Computed values

| crystal | symmetry | theory | electron MFP at room temperature from r²SCAN [nm] |
|---|---|---|---|
| DyPd8P2 | C2/m, #12 | phonons alone in r2SCAN, at 300 K | 7.3 |
| Sc3GeSe2 | Immm | phonons alone in r2SCAN, at 300 K | 10.3 |